Calculated properties

CsTlIn2I4 [P2/m], -0.5% uniaxial strain along [010]; DFT-r2SCAN; energy difference ΔE with respect to the unstrained lattice: 0.029 meV atom⁻¹; tension-positive uniaxial stress: -0.039 GPa
monoclinic TiNaRb2Cl6 [C2/m]; DFT-HSE06; calculated bandgap energy: 2.80 eV
Ba3Rh2ZrO9 [P63/mmc]; DFT-r2SCAN; d ln μ/d ln V of the magnetic moment μ: 0.09; bulk modulus B: 141 GPa
orthorhombic Al4CaS7 [Pmn21], native Al interstitial, optimal growth conditions for forming the defect; r²SCAN with HSE06 band edges (remark: further charges may be stable); defect formation energy at mid-gap: 0.70 eV
Ge3TiO8 [Pmmm]; DFT-PBEsol; isotropic shear modulus μ (Hill approximation): 125.3 GPa; VRH-averaged elastic modulus E: 317.5 GPa; Poisson's ratio νH in the Hill approximation: 0.267; vL (polycrystal): 8.369 km/s; transverse wave speed cT in a polycrystalline solid: 4.721 km/s
rock-salt InSe [Fm-3m]; r²SCAN+D3(BJ); calculated bandgap energy: 0.00 eV [expt.: InSe (γ, R3m): band gap = 1.29 eV]
tetragonal InNi3Te2 [I4/mmm]; DFT-r2SCAN; plasma frequency: 4.20 eV; Fermi velocity vF (rms): 5.42 ×10⁵ m/s; ρλ: 16.1 ×10⁻¹⁶ Ω m²; smallest principal plasma frequency: 2.94 eV; plasma frequency along the direction where it is highest: 4.70 eV; figure of merit ρλ along the optimal transport axis: 12.8 ×10⁻¹⁶ Ω m²
monoclinic CrNa2KF6 [P21/c]; r²SCAN+U; width of the fully spin-polarized energy window below the VBM: 2.30 eV; spin splitting between the conduction band edges: 0.83 eV